BaSrTi2O6 (space group Pm) was studied in PBEsol, where its unit-cell volume (10 atoms) equals 122.8 Å³.